DFT results

MnW4(NO)(N3)23 (space group P1) by r2SCAN+rVV10 => total magnetization per formula unit 0.00 μ_B
Na3VSe4 (space group P-421c) by PBE => magnetic moment 0.00 μB per formula unit
KBaRuO4 (space group P4/nmm) by r2SCAN+rVV10 => total magnetic moment per formula unit 0.00 μB
CrNi5 (space group Cmmm) by optB86b-vdW => net moment 1.45 μB/formula unit
GaAl7N8 (space group Cm) by r2SCAN => magnetic moment per formula unit 0.00 μB
Pb6SiO8 (space group P31c) by r2SCAN => magnetic moment 0.00 μB per formula unit
Y6Co2Ga (space group Immm) by r2SCAN => magnetic moment 0.00 μB per formula unit
Sr2Pt2Cd (space group Immm) by r2SCAN => magnetic moment per formula unit 0.00 μB
Ti3N4 (space group C2/c) by r2SCAN => magnetic moment 0.00 μB per formula unit
Co2Sc2Se5 (space group Cm) by r2SCAN+rVV10 => net magnetic moment 0.00 μB per formula unit
Na3MoO4 (space group P2/c) by r2SCAN+U (remark: the magnetic order is undecided) => total magnetic moment 1.00 μB per formula unit
SrGeSe2 (space group Pmc21) by r2SCANh => net moment per formula unit 0.00 μB
Cd2ZnTe2Se (space group Cmc21) by HSE06 => magnetic moment per formula unit 0.00 μB
CrP4 (space group C2/c) by r2SCAN+D3 (remark: in its own antiferromagnetic order) => magnetic moment 0.00 μB per formula unit
SrAgP (space group P63/mmc) by r2SCAN+rVV10 => total magnetic moment 0.00 μB per formula unit
Mg3Fe3O8 (space group R-3m) by r2SCAN+U => total magnetic moment 6.00 μB/formula unit